Simulation summary

According to QSGW with the vertex, GaSiS3 (P-31m) has an E_g (QSGW with vertex corrections) of 2.63 eV and a vertex-corrected QSGW direct band gap of 3.20 eV. At the hybrid DFT (HSE06) level, Ni₂Pd₉Te (P4/mmm) shows a magnetic moment per atom of 0.42 Bohr magnetons per atom. According to DFT (r2SCAN), a (111)-oriented Heusler Co₂SnTi surface (Fm3̄m) (Ti-terminated, with Co beneath) has a work function Φ of 3.12 eV. According to vdW-DF2, mercurous sulfate (P2/c) has an E_form of -0.86 eV/atom. When it is measured, the formation enthalpy is -741.99 kJ/mol (298 K). According to HSE06 + spin-orbit coupling, holes in Sr2Bi2O2S3 (C2/m) has a maximum power factor per unit relaxation time (PF/τ) at 300 K of 7.7 ×10¹⁰ W/(m K² s), a maximum power factor per unit relaxation time (PF/τ) at 600 K of 24 ×10¹⁰ W/(m K² s) and a maximum power factor per unit relaxation time (PF/τ) at 900 K of 42 ×10¹⁰ W/(m K² s). According to DFT (r2SCAN), MnRuRhSn (F-43m) has a 3d orbital population per Mn atom (occupied states) of 5.5, an E_F-referenced center of mass of the occupied Mn 3d partial DOS of -2.98 eV, a 4d orbital population per Ru atom (occupied states) of 7.7, an E_F-referenced center of mass of the occupied Ru 4d partial DOS of -2.27 eV, a 4d orbital population per Rh atom (occupied states) of 8.5 and an E_F-referenced center of mass of the occupied Rh 4d partial DOS of -2.85 eV. At the DFT (r2SCAN) level, CrMoW₆ (Cmmm) shows a W 5d partial density of states at the Fermi level per eV per W atom of 0.29, a Mo 4d partial density of states at the Fermi level per eV per Mo atom of 0.35 and a Cr 3d partial density of states at the Fermi level per eV per Cr atom of 0.69. According to DFT (r2SCAN), Li₅O₅Ta (C2/m) (300 K) has a cubic anharmonic force as a percentage of the harmonic force at classical thermal displacements of 17, a percent of heat-carrying phonon scattering due to four-phonon processes of 14 and a percentage of lattice thermal conductivity from wave-like tunnelling of 13.